Calculated properties

formula & symmetry & case & method & energy difference ΔE with respect to the P63/mmc phase [meV/atom] \\
\hline
titanium dioxide (TiO$_2$) & P6$_2$22 & started as P6222 & DFT (PBEsol) & 8.61 \\